Sc2TiO5 [Cmc21]
functional: DFT-r2SCAN
remark: without LO-TO splitting
highest optical phonon frequency at Γ: 745 cm⁻¹

Al2 Mo5 [C2/m]
functional: DFT-r2SCAN
ΔEf: -0.1 eV per atom

distrontium divanadate (Sr2V2O7) [C2/m], Ni_V defect, in the growth that favours it most
functional: r2SCAN with HSE06 band edges
defect formation energy ΔHD,q (q = +2, EF = EV): 2.79 eV
defect formation energy ΔHD,q (q = +1, EF = EV): 3.67 eV
defect formation energy ΔHD,q (q = 0, EF = EV): 4.65 eV
defect formation energy ΔHD,q (q = -1, EF = EV): 6.88 eV
defect formation energy ΔHD,q (q = -2, EF = EV): 10.05 eV
defect formation energy ΔHD,q (q = -3, EF = EV): 14.43 eV

Cd1 Hg3 S5 Zn1 [R3m], at 1.5 GPa
functional: DFT-HSE06
computed band-gap energy: 1.0 eV

As–Se glass (14 at.% As and 86 at.% Se)
functional: r2SCAN+rVV10
remark: a learned potential made the glass
volumetric mass density: 4.186 g/cm³
Young's modulus E: 11.118 GPa
mean number of nearest neighbours: 2.143
average bond distance: 2.383 Å
ΔEf: 0.051 eV per atom

Nb1 Sc6 Te2 [P-62m]
functional: DFT-r2SCAN
scandium 3d occupation number per atom: 1.9
occupied Sc 3d band center relative to the Fermi level: -1.48 eV
niobium 4d occupation number per atom: 4.7
occupied Nb 4d band center relative to the Fermi level: -1.40 eV
tellurium 5s occupation number per atom: 1.7
occupied Te 5s band center relative to the Fermi level: -12.93 eV

Cs3 O8 P2 Y1 [P2_1], H_i defect
functional: DFT-HSE06
(+1/-1) transition level above the valence band: 4.30 eV
(+1/-1) transition level below the conduction band: 1.96 eV

YAlCO [P63mc], at 300 K
functional: DFT-r2SCAN
frequency at 50% cumulative lattice thermal conductivity: 88 cm⁻¹
frequency at 90% cumulative lattice thermal conductivity: 228 cm⁻¹

Ga/In-doped ZnO glass (15 cation % Ga and 7 cation % In)
functional: r2SCAN+rVV10
remark: a learned potential made the glass
volumetric mass density: 5.552 g/cm³
Young's modulus E: 90.514 GPa
average coordination number of the cations: 4.228
average bond distance: 1.979 Å
ΔEf: -1.634 eV per atom

AuSn(10-11) contact on sodium iodide (100)
functional: r2SCAN+rVV10 with HSE06 band edges
remark: this method failed a lab check: a barrier's change between two metals on one substrate
Schottky barrier Φn: 2.36 eV
Schottky barrier Φp: 2.11 eV

Br4 Na2 Sr1 [Imma]
functional: r2SCAN+rVV10
energy above hull (E_hull): 57 meV atom⁻¹
cohesive energy of the solid: 3.46 eV per atom
ρ_calc: 3.23 g/cm³

B19 WIr
functional: DFT-r2SCAN
remark: without LO-TO splitting
highest optical phonon frequency at Γ: 186 cm⁻¹